First-principles data

Crystal & Symmetry & Functional & Remark & Energy to give off H2 [eV per molecule] \\
\hline
LaY2H6 & Immm & r²SCAN & the crystal is unstable & 2.04 \\